First-principles data

Experimentally, CsF (NaCl structure, Fm-3m) at ambient pressure has a bulk modulus of 23.5 GPa (298 K, adiabatic). rock-salt cesium fluoride (Fm-3m) (1 GPa) was studied in DFT-PBE, where its compression modulus equals 26 GPa.